Calculated properties

1. Sc2GeTe (R-3m): the Boltzmann equation for a metal (r2SCAN, scaled by Ziman's formula, with PBEsol's spin-orbit correction) phonon-limited resistivity at 77 K by Ziman's formula in r2SCAN, with any correction for spin-orbit coupling 3.17 μΩ cm